Task: estimate the r²SCAN+D4 result for Cu3Au-type Cu3Pt.
Answer: V/N 12.4 Å³ per atom

Task: estimate the DFT (r2SCAN) result for orthorhombic perovskite yttrium orthocobaltite.
Answer: V/N 10.2 Å³ per atom